compound & symmetry & method & result \\
\hline
γ0-lithium magnesium orthosilicate & - & DFT-r2SCAN & mean vibrational wavenumber of the Li sublattice 420 cm^-1; mean vibrational wavenumber of the Mg sublattice 363 cm^-1; mean vibrational wavenumber of the Si sublattice 587 cm^-1; mean vibrational wavenumber of the O sublattice 493 cm^-1 \\
Hf$_3$N$_4$ (hafnium(IV) nitride) & No. 12 & DFT-r2SCAN & mean vibrational wavenumber of the Hf sublattice 154 cm^-1; mean vibrational wavenumber of the N sublattice 521 cm^-1 \\
Zn(H$_2$PO$_4$)$_2$·2H$_2$O & No. 14 & r²SCAN+rVV10 & mean vibrational wavenumber of the Zn sublattice 160 cm^-1; mean vibrational wavenumber of the H sublattice 1641 cm^-1; mean vibrational wavenumber of the P sublattice 634 cm^-1; mean vibrational wavenumber of the O sublattice 493 cm^-1 \\
Ag2HgSnTe2S2 & C2 & r²SCAN+rVV10 & mean vibrational wavenumber of the Ag sublattice 71 cm^-1; mean vibrational wavenumber of the Hg sublattice 56 cm^-1; mean vibrational wavenumber of the Sn sublattice 133 cm^-1; mean vibrational wavenumber of the Te sublattice 107 cm^-1; mean vibrational wavenumber of the S sublattice 235 cm^-1 \\
NiCoCrO$_4$ & No. 91 & r²SCAN+U & mean vibrational wavenumber of the Ni sublattice 242 cm^-1; mean vibrational wavenumber of the Co sublattice 233 cm^-1; mean vibrational wavenumber of the Cr sublattice 317 cm^-1; mean vibrational wavenumber of the O sublattice 459 cm^-1 \\
rhombohedral perovskite praseodymium aluminate & - & DFT-r2SCAN & mean vibrational wavenumber of the Pr sublattice 139 cm^-1; mean vibrational wavenumber of the Al sublattice 435 cm^-1; mean vibrational wavenumber of the O sublattice 449 cm^-1 \\
Hf5Si4 & P41212 & DFT-r2SCAN & mean vibrational wavenumber of the Hf sublattice 128 cm^-1; mean vibrational wavenumber of the Si sublattice 320 cm^-1 \\
ordered Ba$_{0.5}$Sr$_{0.5}$AgTeF & No. 99 & DFT-r2SCAN & mean vibrational wavenumber of the Ag sublattice 65 cm^-1; mean vibrational wavenumber of the Ba sublattice 96 cm^-1; mean vibrational wavenumber of the Sr sublattice 109 cm^-1; mean vibrational wavenumber of the Te sublattice 98 cm^-1; mean vibrational wavenumber of the F sublattice 217 cm^-1 \\
Ag$_2$ScInO$_4$ & No. 164 & DFT-r2SCAN & mean vibrational wavenumber of the Ag sublattice 107 cm^-1; mean vibrational wavenumber of the Sc sublattice 265 cm^-1; mean vibrational wavenumber of the In sublattice 179 cm^-1; mean vibrational wavenumber of the O sublattice 435 cm^-1 \\
MnV$_3$S$_8$ & No. 186 & DFT-r2SCAN & first moment of the normalized phonon density of states 234 cm^-1; first-moment Debye temperature 449 K; largest gap in the phonon spectrum 44 cm^-1; phonon zero-point energy E$_{ZP}$ 43.5 meV per atom; constant-volume specific heat (Cv, 298 K) 0.574 kJ/(kg K) \\
Rb$_2$MnCl$_4$ (rubidium tetrachloromanganate(II)) & No. 139 & r²SCAN+U+rVV10 & mean vibrational wavenumber of the Rb sublattice 68 cm^-1; mean vibrational wavenumber of the Mn sublattice 158 cm^-1; mean vibrational wavenumber of the Cl sublattice 140 cm^-1 \\
Y5Ge4 & Cmce & DFT-r2SCAN & mean vibrational wavenumber of the Y sublattice 133 cm^-1; mean vibrational wavenumber of the Ge sublattice 141 cm^-1 \\